Simulation summary

NpO6PaV (P-31c, #163) was studied in r²SCAN shifted to the HSE06 gap, where its calculated offset of the absorption onset above the band gap equals 0.28 eV, its threshold energy for direct absorption of 10 per micrometer equals 3.16 eV, its direct optical absorption coefficient α at λ = 589 nm equals 0.00 per μm and its ideal PCE at 0.5 μm absorber thickness (direct transitions only) equals 11.1 %.
Within r²SCAN shifted to the HSE06 gap, Ba2LiN4Tc (P2_1/m, #11) is found to have a calculated offset of the absorption onset above the band gap of 0.27 eV, a threshold energy for direct absorption of 10 per micrometer of 3.28 eV, a direct optical absorption coefficient α at λ = 589 nm of 0.00 per μm and an ideal PCE at 0.5 μm absorber thickness (direct transitions only) of 7.9 %.